| compound | space group | functional | result |
|---|---|---|---|
| DyRu2BP | No. 63 | HSE06 | unit cell volume (Z = 4) 294.9 Å³ |
| YZnGa | P63/mmc | r²SCAN | unit cell volume (Z = 2) 120.5 Å³; volume per atom 20.08 Å³ |
| CdNSe3 | No. 148 | HSE06+D3(BJ) | unit cell volume (hexagonal axes, 30 atoms) 599.9 Å³ |
| WMoSe4 | No. 164 | GFN1-xTB (tight binding) | unit cell volume 231.9 Å³; number of formula units Z 2; volume per atom 19.32 Å³ |
| La2O3 | No. 194 | r²SCAN | unit cell volume (10 atoms) 168.4 Å³ |
| ScTa3 | No. 129 | r²SCAN | unit cell volume 1584 Å³; number of formula units Z 20; volume per atom 19.80 Å³ |
| ordered InP0.75As0.25 | No. 115 | AM05 | unit cell volume 213.2 Å³; number of atoms in the cell 8 |
| ZrCoGe | No. 62 | r²SCAN | unit cell volume (Z = 4) 187.3 Å³ |
| C4H16CaCl2N8O4 | No. 14 | r2SCAN+rVV10 | unit cell volume 697.2 Å³; number of formula units Z 2 |
| Cs2NiAs2 | Ibam | r²SCAN | unit cell volume 693.4 Å³; number of atoms in the cell 20; volume per atom 34.67 Å³ |
| KUCl4 | No. 15 | r2SCAN+U | unit cell volume (24 atoms) 718.8 Å³ |
| Ge5Sn2C | No. 35 | PET-MAD-S 1.6 (machine-learned potential) | unit cell volume (Z = 2) 357.0 Å³ |
| Ba2ZnIn | No. 225 | HSE06 | unit cell volume (16 atoms) 596.1 Å³ |
| ordered Si0.5Sn0.375Ge0.125 | No. 221 | PET-OMAD-S (machine-learned potential) | unit cell volume 165.5 Å³; number of atoms in the cell 8 |
| half-Heusler LuPtBi | F-43m | PBE | unit cell volume 298.3 Å³; number of formula units Z 4 |
| CuO | No. 55 | r2SCAN+U | unit cell volume 250.8 Å³; number of atoms in the cell 24 |
| LiAlS2 | No. 1 | r²SCAN | unit cell volume 394.8 Å³; number of atoms in the cell 20; volume per atom 19.74 Å³ |
| Ta2TiFe3Co3Si3 | No. 44 | PBEsol | unit cell volume (Z = 2) 286.4 Å³ |
| ordered CdS0.5Se0.5 | No. 166 | PBE | unit cell volume (hexagonal axes, 12 atoms) 266.9 Å³ |
| Sr2TlTaO6 | No. 225 | MACE-MPA-0+D3(BJ) (machine-learned potential) | unit cell volume 586.0 Å³; number of atoms in the cell 40; volume per atom 14.65 Å³ |
| HfZrRu2 | No. 225 | PET-OMat-S (machine-learned potential) | unit cell volume 276.4 Å³; number of formula units Z 4; volume per atom 17.28 Å³ |
| CaB2F8 | C2/m | rev-vdW-DF2 | unit cell volume (22 atoms) 272.7 Å³ |
| Nb6Si5 | Ibam | r²SCAN | unit cell volume 691.2 Å³; number of atoms in the cell 44 |
| Ce3GaBr3 | No. 221 | PET-OMat-S (machine-learned potential) | unit cell volume 222.2 Å³; number of formula units Z 1 |
| Ca8Pt2In | No. 12 | r²SCAN | unit cell volume (22 atoms) 678.9 Å³ |
| HfZrSnO6 | No. 14 | r2SCAN+rVV10 | unit cell volume (Z = 8) 846.7 Å³; volume per atom 11.76 Å³ |
| TiV3In2B2 | P3m1 | r2SCAN+D3(BJ) | unit cell volume (Z = 1) 113.6 Å³ |
| TcPtB | No. 166 | r²SCAN | unit cell volume (hexagonal axes, Z = 6) 215.6 Å³ |
| V2(BF4)F6 | No. 1 | r2SCAN+U+rVV10 | unit cell volume 173.3 Å³; number of formula units Z 1; volume per atom 13.33 Å³ |
| TiNb2RuN4 | Pmm2 | rVV10 | unit cell volume 91.00 Å³; number of atoms in the cell 8 |
| AgAlSnTe4 | No. 82 | r2SCAN+rVV10 | unit cell volume (14 atoms) 461.7 Å³; volume per atom 32.98 Å³ |
| HfMoS4 | Pm | PBE+D3(BJ) | unit cell volume 112.7 Å³; number of formula units Z 1; volume per atom 18.78 Å³ |